First-principles data

Q: What does r²SCAN+rVV10 give for the (010) surface of Ba3GaSb3 (Pnma) (terminated by 2 Ba over 2 Sb)?
A: The mean of the two principal surface stresses (tension positive) is 0.5 N/m.

Q: What does r2SCAN give for the (101) surface of V2O(PO4) (I41/amd) (ending in half a plane of V over O)?
A: The mean of the two principal surface stresses (tension positive) is -0.3 N/m.

Q: What does r²SCAN+rVV10 give for the (101) surface of Sb4As2Se3 (C2/m) (ending in Sb4As2Se3 over Sb4As2Se3)?
A: The mean of the two principal surface stresses (tension positive) is -0.3 N/m.

Task: estimate the r2SCAN result for the (001) surface of KBiO2 (C2/c) (ending in O over KBi).
Answer: mean of the two principal surface stresses (tension positive) 0.6 N/m